DFT results

Q: What does r²SCAN+U give for Ni₄Li₃F₁₈ [P321]?
A: The mean atomic volume is 10.4 A^3/atom.